Calculated properties

C (Fd-3m), Ge on C's site next to O on C's site | HSE06 hybrid DFT | double donor level (2+/+) above E_v 0.24 eV | double donor level (2+/+) below E_c 5.06 eV | donor level (+/0) above E_v 2.09 eV | donor level (+/0) below E_c 3.21 eV | acceptor level (0/−) above E_v 3.66 eV | acceptor level (0/−) below E_c 1.64 eV
BaIn2Se4 (Fddd), N substituting for Se, site 32h at 0.0 0.09 0.25 | HSE06 hybrid DFT | acceptor level (0/−) above E_v 0.97 eV | acceptor level (0/−) below E_c 1.70 eV
Tl3BS3 (P21/m), S vacancy, site 4f at 0.25 0.59 0.18 | r2SCAN with HSE06 band edges (remark: further charges may be stable) | transition level (2+/0) above E_v 1.45 eV | transition level (2+/0) below E_c 0.30 eV
Pb2B2O5 (P1), B vacancy, site 1a at 0.49 0.86 0.39 | HSE06 hybrid DFT | double donor level (2+/+) above E_v 0.50 eV | double donor level (2+/+) below E_c 3.26 eV | transition level (+/−) above E_v 1.51 eV | transition level (+/−) below E_c 2.25 eV | transition level (−/3−) above E_v 1.70 eV | transition level (−/3−) below E_c 2.07 eV
CdBe2Se3 (Fdd2), native Cd interstitial | HSE06 hybrid DFT | double acceptor level (−/2−) above E_v 3.25 eV | double acceptor level (−/2−) below E_c 0.09 eV
wolframite InNbO4, vanadium substituting for Nb | r2SCAN with HSE06 band edges | transition level (4+/3+) above E_v 0.50 eV | transition level (4+/3+) below E_c 4.30 eV | triple donor level (3+/2+) above E_v 0.54 eV | triple donor level (3+/2+) below E_c 4.27 eV | transition level (2+/0) above E_v 0.92 eV | transition level (2+/0) below E_c 3.89 eV
HP2-SiS2 (P21/c), H interstitial | HSE06 hybrid DFT | transition level (+/−) above E_v 2.35 eV | transition level (+/−) below E_c 1.51 eV
MgP2 (P43212), O on P's site, site 8b at 0.2 0.72 0.44 | DD-RSH-CAM | donor level (+/0) above E_v 1.36 eV | donor level (+/0) below E_c 1.06 eV | acceptor level (0/−) above E_v 1.55 eV | acceptor level (0/−) below E_c 0.87 eV
Rb2CuTaSe4 (Fddd), Dy substituting for Cu | HSE06 hybrid DFT (remark: 4f levels left out) | double donor level (2+/+) above E_v 0.24 eV | double donor level (2+/+) below E_c 2.66 eV | donor level (+/0) above E_v 1.19 eV | donor level (+/0) below E_c 1.71 eV | acceptor level (0/−) above E_v 2.56 eV | acceptor level (0/−) below E_c 0.35 eV
CdGa4As4S (R3m), S vacancy | r2SCAN with HSE06 band edges | acceptor level (0/−) above E_v 1.09 eV | acceptor level (0/−) below E_c 0.15 eV
SnHPO4 (P21/c), F on O's site, site 4e at 0.49 0.08 0.77 | HSE06 hybrid DFT | transition level (+/−) above E_v 2.37 eV | transition level (+/−) below E_c 2.08 eV
La4Si2O7Se3 (I41/amd), Zr substituting for La, site 16h at 0 0.01 0.33 | HSE06 hybrid DFT | double acceptor level (−/2−) above E_v 3.25 eV | double acceptor level (−/2−) below E_c 0.08 eV